When Nb 3d5/2 in rocksalt NbC (space group Fm-3m, cubic) is calculated with HSE, the E_B referred to the Fermi level is 203.00 eV.
When Fe 2p in AlFe3 (space group Fm-3m, cubic) (reference: LaFePO, in space group 129) is calculated with r²SCAN, the E_B referred to the Fermi level is 707.06 eV, the XPS chemical shift is 0.26 eV, the core-level shift excluding final-state screening is 0.25 eV and the final-state contribution to the CLS is 0.01 eV.
When the Ag 3d core level of AgMnIn4S8 (space group R3m) (reference: silver, in space group 225) is calculated with r²SCAN, the E_B referred to the Fermi level is 367.13 eV, the XPS chemical shift is -1.17 eV, the core-level shift excluding final-state screening is -1.36 eV and the final-state contribution to the CLS is 0.19 eV.
When Al 2p in AlZr3N (space group Cmcm, orthorhombic) (reference: aluminium, in space group 225) is calculated with r²SCAN, the E_B referred to the Fermi level is 71.23 eV, the XPS chemical shift is -1.47 eV, the core-level shift excluding final-state screening is -1.56 eV and the final-state contribution to the CLS is 0.09 eV.
When Ga 2p in GaMo2C MAX phase (space group P63/mmc, hexagonal) (reference: gallium, in space group 64) is calculated with r²SCAN, the E_B referred to the Fermi level is 1116.32 eV, the XPS chemical shift is -0.08 eV, the core-level shift excluding final-state screening is -0.19 eV and the final-state contribution to the CLS is 0.11 eV.
When the Nb 3d core level of A15 Nb3Ga (space group Pm-3n) (reference: niobium, in space group 229) is calculated with r²SCAN, the E_B referred to the Fermi level is 202.54 eV, the XPS chemical shift is 0.24 eV, the core-level shift excluding final-state screening is 0.30 eV and the final-state contribution to the CLS is -0.06 eV.
When Nb 3d in Nb5Si3 (space group I4/mcm, tetragonal) (reference: niobium, in space group 229) is calculated with r²SCAN, the E_B referred to the Fermi level is 203.23 eV, the XPS chemical shift is 0.93 eV, the core-level shift excluding final-state screening is 0.88 eV and the final-state contribution to the CLS is 0.05 eV.
When the Sc 2p core level of Sc3Se3S (space group I4132) (reference: scandium, in space group 194) is calculated with r²SCAN, the E_B referred to the Fermi level is 399.56 eV, the XPS chemical shift is 1.26 eV, the core-level shift excluding final-state screening is 1.43 eV and the final-state contribution to the CLS is -0.17 eV.
We ran r²SCAN on Si 2p in La10Si8O3 (space group P6/mmm, hexagonal) (reference: silicon, in space group 227) and found that its E_B referred to the Fermi level is 98.33 eV, its XPS chemical shift is -0.46 eV, its core-level shift excluding final-state screening is -0.05 eV and its final-state contribution to the CLS is -0.42 eV.
When Y 3d in pyrochlore V2Y2O7 (reference: yttrium, in space group 194) is calculated with r²SCAN, the E_B referred to the Fermi level is 156.51 eV, the XPS chemical shift is 0.71 eV, the core-level shift excluding final-state screening is -1.18 eV and the final-state contribution to the CLS is 1.89 eV.
When C 1s in V8C7 (space group P4332, cubic) (reference: graphite, in space group 194) is calculated with r²SCAN, the E_B referred to the Fermi level is 282.61 eV, the XPS chemical shift is -1.79 eV, the core-level shift excluding final-state screening is -0.51 eV and the final-state contribution to the CLS is -1.28 eV.
We ran r²SCAN on the As 3d core level of In8SbAs7 (space group F-43m) (reference: arsenic, in space group 166) and found that its E_B referred to the Fermi level is 40.21 eV, its XPS chemical shift is -1.49 eV, its core-level shift excluding final-state screening is -1.50 eV and its final-state contribution to the CLS is 0.01 eV.